| Formula | Space group | Method | Remark | Result |
|---|---|---|---|---|
| ordered InBr0.5I0.5 | Amm2 | PET-OMat-S (machine-learned potential) | - | unit cell volume (8 atoms) 295.2 Å³; volume per atom 36.90 Å³ |
| Hf4ZrSSe9 | Cm | rev-vdW-DF2 | - | unit cell volume 739.4 Å³; number of formula units Z 2 |
| Chevrel-phase LiMo6Se8 | R-3 | GFN1-xTB (tight binding) | - | unit cell volume (hexagonal axes, Z = 3) 923.2 Å³ |
| Fe2Co3Pt | P4mm | DFT (PBEsol) | doubtful: it relaxed to a cell whose proportions differ from the given one's by over 8% | unit cell volume (Z = 1) 69.88 Å³ |
| Ir2NiCu | I4/mmm | DFT (PBE) | - | unit cell volume (Z = 2) 104.6 Å³; volume per atom 13.07 Å³ |
| cubic PTO | Pm-3m | PBE+U | - | unit cell volume 62.84 Å³; number of atoms in the cell 5 |
| NaTl3U2S6 | C2/m | r2SCAN+rVV10 | - | unit cell volume (24 atoms) 629.8 Å³; volume per atom 26.24 Å³ |
| TaO | R-3m | SCAN+rVV10 | - | unit cell volume (hexagonal axes) 65.11 Å³; number of formula units Z 3 |
| AgGa2AsS2 | Pnnm | r2SCAN meta-GGA | - | unit cell volume 535.2 Å³; number of formula units Z 4 |
| Pt8CuAg | P4/m | r2SCAN+SOC | - | unit cell volume (10 atoms) 151.0 Å³; volume per atom 15.10 Å³ |
| ordered In0.25Ga0.75N | Cm | DFT (PBEsol) | - | unit cell volume (16 atoms) 197.6 Å³ |
| NbW | Pm-3m | PET-OMat-S (machine-learned potential) | - | unit cell volume 34.24 Å³; number of atoms in the cell 2 |